Computed values

## HgNa2K2As2 (R-3m, #166), (11-20) slab, slab thickness = 5.3 Å
r2SCAN+D3(BJ)-ATM results
surface electron affinity: 1.90 eV

## ScSr2SbO6 (I4/m, #87), under biaxial strain of +1.6% in the (110) plane, other dimensions fixed
PBEsol results
static dielectric constant κ: 26.6
lab value: unstrained ScSr2SbO6 (tetragonal): static permittivity = 12.5 (at 1 MHz)